monoclinic NH4Y(SO4)2·H2O (P2_1/c, monoclinic); r2SCAN; energy above the hull (EAH): 0.0 meV atom⁻¹; E_coh: 4.43 eV/atom; calculated density: 2.76 g/cm3
CdIn2S4 (Fd-3m); BLYP; high-frequency relative permittivity: 7.85 [experimental value: electronic permittivity 6.5]